Computed values

HSE06 + SOC predicts that electrons in Na2BaMg(PO4)2 (P-3) has a Seebeck coefficient at 900 K (doping 1e+18 per cm³) of -536 μV/K, a Seebeck coefficient at 900 K (doping 1e+19 per cm³) of -340 μV/K and a Seebeck coefficient at 900 K (doping 1e+20 per cm³) of -157 μV/K. PET-OMat-S (machine-learned potential) gives CaSc3N (Pm-3m) (remark: without LO-TO splitting) a highest zone-center phonon of 277 cm-1. r2SCAN + SOC predicts that p-type carriers in γ-tantalum oxynitride has a Seebeck coefficient at 900 K (doping 1e+18 per cm³) of 800 μV/K, a Seebeck coefficient at 900 K (doping 1e+19 per cm³) of 602 μV/K, a Seebeck coefficient at 900 K (doping 1e+20 per cm³) of 403 μV/K and a Seebeck coefficient at 900 K (doping 1e+21 per cm³) of 204 μV/K. r2SCAN with HSE06 band edges predicts that a tantalum-site vacancy (V_Ta) in anosovite-type tantalum(V) nitride (4c site (0, 0.2, 0.25), in equilibrium with the host's decomposition products) has a formation energy with Fermi level in mid gap of 6.04 eV. PET-OMat-S (machine-learned potential) gives Sr2N2H (#15) a bulk modulus of 42 GPa. r2SCAN gives alpha-silver antimony sulfide (#15) an electrons per atom (filled shells, Ag 4d) of 9.8, a band centre from the valence band top (filled shells, Ag 4d) of -3.08 eV, an electrons per atom (filled shells, Sb 5s) of 1.8, a band centre from the valence band top (filled shells, Sb 5s) of -8.39 eV, an electrons per atom (filled shells, Sb 5p) of 2.4 and an electrons per atom (filled shells, S 3p) of 4.7. r2SCAN predicts that Pd3ZnSb8 (R-3) (remark: metallic, and in good metals electrons carry most of the heat) has a bulk over shear modulus of 2.68, a longitudinal sound speed of 3.94 km/s, a transverse sound speed of 1.97 km/s, a mean sound speed of 2.21 km/s, a Debye temperature of 229 K and a minimum lattice thermal conductivity of 0.53 W/(m K). r2SCAN gives Al3CoTi3Ge2 (#189) a nearest neighbours (Co–Al) of 2.42 Å, a nearest neighbours (Al–Ge) of 2.53 Å and a nearest neighbours (Ti–Co) of 2.55 Å. r2SCAN+U predicts that Mo4CoK4O15 (#2) has an elastic constant (C44) of 24.0 GPa, an elastic constant (C55) of 16.7 GPa, an elastic constant (C66) of 16.6 GPa, an elastic constant (C14) of 0.1 GPa, an elastic constant (C15) of -0.1 GPa and an elastic constant (C16) of 0.2 GPa. rSCAN gives NiBaGe2 (#166) (remark: doubtful: it includes the strain energy of another functional's geometry) a formation energy of -0.50 eV/atom. r2SCAN predicts that AlAuCu2 (#123) has an interband ε2 (3 eV) of 9.5 and an interband ε2 (5 eV) of 5.8. r2SCAN predicts that La2YInO6 (P21/c) has an electron density of states mass of 0.61 m_e, an effective density of conduction states at 300 K of 1.2e+19 per cm³, a distance to the next conduction band of 0.24 eV, a hole mass of 1.8 m_e, a hole density of states mass of 1.9 m_e and an effective density of valence states at 300 K of 6.7e+19 per cm³.